r2SCAN run on ordered Sr₀.₅Ca₀.₅Cd in Amm2 finished: electron-phonon coupling constant λ = 0.450, electrons' mean free path at 300 K = 5.624 nm
r2SCAN with HSE06 band edges run on Zn3O(SO4)2 in P21/m, Zn vacancy, site 2e at 0.37 0.25 0.26, in the growth that favours it most (remark: further charges may be stable) finished: formation energy with Fermi level at valence band top (charge +2) = 4.14 eV, formation energy with Fermi level at valence band top (charge -1) = 4.62 eV, formation energy with Fermi level at valence band top (charge -2) = 6.96 eV
r2SCAN+rVV10 run on intermetallic La₂MgRu in Cmcm finished: formation energy = -0.17 eV/atom
r2SCAN with spin–orbit coupling run on Sr₆N₂Te₃ in I4/mmm, electrons in the conduction band (remark: The undoped crystal's own electrons and holes change the coefficient by 10 μV/K or more up to 10¹⁸ per cm³ at 900 K, and the second set's often at heavier doping and lower temperature too. Those values hang on the gap, and on giving electrons and holes the same relaxation time. r2SCAN usually makes a gap too narrow. HSE06 gives these bands a gap of 1.59 eV) finished: Seebeck coefficient at 300 K (doping 1e+18 per cm³) = -508 μV/K, Seebeck coefficient at 300 K (doping 1e+19 per cm³) = -313 μV/K, Seebeck coefficient at 300 K (doping 1e+20 per cm³) = -137 μV/K, Seebeck coefficient at 300 K (doping 1e+21 per cm³) = -25 μV/K
PBEsol run on wurtzite gallium(III) arsenide, biaxial ε_∥ = -3%, (112̄0) plane finished: hole mass (harmonic mean over directions) = 0.128 m_e, energy relative to the unstrained cell = 20.14 meV/atom, mean in-plane stress, positive in tension = -4.671 GPa; vs experiment: unstrained GaAs (F-43m): hole mass = 0.5 m_e (averaged)
r2SCAN+rVV10 run on Sr2La4P3O2 in I4/mmm finished: bulk modulus = 73 GPa
r2SCAN run on titanium palladium antimonide TiPd₁₂Sb₃ in P4/mmm finished: states at the Fermi level = 0.65 per eV per atom
r2SCAN+rVV10 run on amorphous hafnium zirconium oxide (Hf₀.₈₅Zr₀.₁₅O₂) (remark: a learned potential made the glass) finished: density = 8.952 g/cm³, Young's modulus = 156.210 GPa, mean coordination of the cations = 6.561, mean bond length = 2.114 Å, formation energy = -3.721 eV/atom
r2SCAN run on MoNiP8 in P-31c finished: formation energy = -0.31 eV/atom
r2SCAN run on intermetallic NbPt₂Be in P4/mmm finished: volume = 13.7 Å³/atom
rev-vdW-DF2 run on In2BiSb in I-42d finished: net magnetic moment = 0.00 μB/atom
r2SCAN+rVV10 run on PdSe (001) [P4₂/mbc]/CaHI (001) [P4/nmm] interface, lattice match 2 finished: work of separation = 0.213 J/m², shortest distance across = 2.76 Å, interface dipole = 0.931 eV
r2SCAN run on potassium mercury tin selenide K₂HgSnSe₄ in I4̄2m finished: calculated band gap = 1.96 eV; vs experiment: K2HgSnSe4 (tetragonal): band gap = 2.01 eV
r2SCAN run on intermetallic ScZrRuAu in P4mm, at the lattice parameters of ScZrRuRh (remark: doubtful) finished: mean Fermi velocity = 4.516 10⁵ m/s
r2SCAN+rVV10 run on GaGeSe in R3̄m finished: elastic constant (C11) = 114 GPa, elastic constant (C12) = 31.4 GPa, elastic constant (C13) = 13.4 GPa, elastic constant (C33) = 44.7 GPa, elastic constant (C44) = 13.1 GPa, elastic constant (C14) = -1.1 GPa
r2SCAN+rVV10 run on Fm-3m Cu(111) on C2/c Y2SiO5(20-1) (remark: this method failed a lab check: work of separation) finished: work of separation = 0.97 J/m²
r2SCAN+rVV10 run on C₁₈H₆S₃ in P2₁ finished: distance to the next valence band = 0.03 eV
r2SCAN with spin–orbit coupling run on Ag2InF5 in Cmcm, holes (remark: The undoped crystal's own electrons and holes change the coefficient by 10 μV/K or more up to 10¹⁸ per cm³ at 900 K, and the second set's often at heavier doping and lower temperature too. Those values hang on the gap, and on giving electrons and holes the same relaxation time. r2SCAN usually makes a gap too narrow. HSE06 gives these bands a gap of 2.95 eV; The holes are so heavy that they may hop rather than move in bands, which the calculation assumes) finished: Seebeck coefficient at 600 K (doping 1e+18 per cm³) = 781 μV/K, Seebeck coefficient at 600 K (doping 1e+19 per cm³) = 583 μV/K, Seebeck coefficient at 600 K (doping 1e+20 per cm³) = 384 μV/K, Seebeck coefficient at 600 K (doping 1e+21 per cm³) = 183 μV/K
r2SCAN+rVV10 run on beryllium silicon nitride in Pca2₁ finished: formation energy = -1.46 eV/atom
r2SCAN+U run on Na₃Ni(AsO₄)(CO₃) in P2₁/m finished: field gradient Vzz (As) = -1.08 ×10²¹ V/m², field gradient's asymmetry (As) = 0.12, quadrupole coupling size (As) = 8.12 MHz, highest NQR line (As) = 4.07 MHz
r2SCAN run on zirconium gallium nitride Zr₁₀Ga₆N in P3̄1m finished: resistivity times mean free path along worst axis = 31.2 ×10⁻¹⁶ Ω m²
r2SCAN run on tritin tetroxide in P4₂/mbc finished: electrons per atom (filled shells, Sn 5s) = 1.3, band centre from the valence band top (filled shells, Sn 5s) = -5.06 eV, electrons per atom (filled shells, Sn 5p) = 1.1, band centre from the valence band top (filled shells, Sn 5p) = -3.98 eV, electrons per atom (filled shells, O 2p) = 5.0, band centre from the valence band top (filled shells, O 2p) = -4.11 eV
PBEsol run on CuIn2AsS2 in I-4m2, (100) surface, 4.1 Å film finished: surface energy = 0.40 J/m2
HSE06 run on B₄N₂PAs in R3m, uniaxial strain ∥ [112̄0]: +2.4% finished: volume = 9.3 Å³/atom
SevenNet-l3i5+D3(BJ) (machine-learned potential) run on YCd₂PO₆ in R3̄ finished: lowest optical phonon at the zone centre (negative if imaginary) = 70.90 cm⁻¹
r2SCAN run on Mn2CoSn in Imm2 finished: volume = 15.1 Å³/atom
r2SCAN run on MgRh2Bi in I4/mmm finished: interband ε2 (3 eV) = 11, interband ε2 (5 eV) = 9.4
r2SCAN run on ZrMo₃B₂C₂ in Amm2 finished: resistivity times mean free path along worst axis = 38.8 ×10⁻¹⁶ Ω m²
r2SCAN run on calcium manganese phosphide CaMn₄P₂ in Cmmm finished: calculated band gap = 0.00 eV
PET-OMat-S+D3(BJ) (machine-learned potential) run on Hg₄CdSeTe₄ in R3m, shear strain of +3.6% between the [112̄0] and [0001] directions finished: energy relative to the unstrained cell = 1.433 meV/atom, shear stress = 0.384 GPa
LDA run on Al4As3Sb in P-4m2 finished: mean electron effective mass = 0.16 m_e
r2SCAN run on Rb3TlIn2O6 in C2/m, at 300 K finished: lattice thermal conductivity within one 100 nm grain (a) = 3.8 W/(m K), lattice thermal conductivity within one 100 nm grain (b) = 3.6 W/(m K), lattice thermal conductivity within one 100 nm grain (c) = 2.6 W/(m K)